Simulation summary

trigonal dibarium nitride (Ba2N) in P-3m1, no. 164 / r2SCAN+rVV10 / states at the Fermi level: 0.60 per eV per atom
Pt in I4/mmm / r2SCAN / states at the Fermi level: 1.07 per eV per atom
orthorhombic CoRh2Se2 in Ibam, no. 72 / r2SCAN / states at the Fermi level: 0.44 per eV per atom
tetragonal AuPd6Pu in P4/mmm, no. 123 / r2SCAN / states at the Fermi level: 0.35 per eV per atom
tetragonal Ge4La2PtRu3 in P-4m2, no. 115 / r2SCAN / states at the Fermi level: 0.46 per eV per atom
monoclinic Ca2MgTe4Y in P2/m, no. 10 / r2SCAN+rVV10 / states at the Fermi level: 0.32 per eV per atom
BaMg2Zn2Sn2 in R-3m / r2SCAN / states at the Fermi level: 0.21 per eV per atom
orthorhombic CoLa3 in Cmcm, no. 63 / r2SCAN / states at the Fermi level: 1.22 per eV per atom
cubic CSc3Zn in Pm-3m, no. 221 / r2SCAN / states at the Fermi level: 0.59 per eV per atom
cubic AlCoIrZn in F-43m, no. 216 / r2SCAN / states at the Fermi level: 0.23 per eV per atom
Hf3Rh2Au3 in P-62m / r2SCAN / states at the Fermi level: 0.52 per eV per atom
monoclinic Te6TiZr2 in C2/m, no. 12 / r2SCAN+rVV10 / states at the Fermi level: 0.29 per eV per atom
monoclinic AsRhY in P2_1/m, no. 11 / r2SCAN / states at the Fermi level: 0.59 per eV per atom
cubic CaNi7O12 in Im-3, no. 204 / r2SCAN+U / states at the Fermi level: 0.15 per eV per atom
K9O2Br3F in P-3m1 / r2SCAN+rVV10 / states at the Fermi level: 0.11 per eV per atom
orthorhombic Bi2Zr3 in Pnma, no. 62 / r2SCAN+rVV10 / states at the Fermi level: 0.54 per eV per atom
cubic O12Pd3Rh4Sr in Im-3, no. 204 / r2SCAN / states at the Fermi level: 0.56 per eV per atom
tetragonal Ag2La2Sn in P4/mbm, no. 127 / r2SCAN / states at the Fermi level: 0.60 per eV per atom
monoclinic Al3LaMg9 in C2/m, no. 12 / r2SCAN / states at the Fermi level: 0.36 per eV per atom
rhombohedral BiMg3Rh4 in R-3m, no. 166 / r2SCAN / states at the Fermi level: 0.23 per eV per atom
tetragonal Mo9NiSi6 in I-42m, no. 121 / r2SCAN / states at the Fermi level: 0.52 per eV per atom
trigonal N2Sn3Sr9 in P-3m1, no. 164 / r2SCAN / states at the Fermi level: 0.49 per eV per atom
orthorhombic Ir3Si4Y2 in Cmce, no. 64 / r2SCAN / states at the Fermi level: 0.39 per eV per atom
cubic Cu4LaPd in F-43m, no. 216 / r2SCAN / states at the Fermi level: 0.64 per eV per atom
monoclinic La6Sb5Sn in C2/m, no. 12 / r2SCAN+rVV10 / states at the Fermi level: 0.53 per eV per atom
orthorhombic GeS4Y6 in Cmcm, no. 63 / r2SCAN / states at the Fermi level: 0.44 per eV per atom
tetragonal Au4Mg2PdZn in P4/mmm, no. 123 / r2SCAN / states at the Fermi level: 0.31 per eV per atom
LiCa3PtO6 in R-3c / r2SCAN / states at the Fermi level: 0.38 per eV per atom
Ba2ZnIn3 in Cm / r2SCAN / states at the Fermi level: 0.43 per eV per atom
rhombohedral Ba8PtRh3 in R-3m, no. 166 / r2SCAN+rVV10 / states at the Fermi level: 0.70 per eV per atom
monoclinic Na3Pu2Se6V in C2/m, no. 12 / r2SCAN / states at the Fermi level: 0.17 per eV per atom
orthorhombic rhodium monophosphide (RhP) in Pnma, no. 62 / r2SCAN / states at the Fermi level: 0.41 per eV per atom